Computed values

Task: estimate the r2SCAN result for the (001) surface of CeCu₂Ge₂ (space group I4/mmm, #139) (terminated by a half-occupied layer of Ce, with Ge beneath).
Answer: average surface stress (f_xx + f_yy)/2 (positive in tension) 0.3 N/m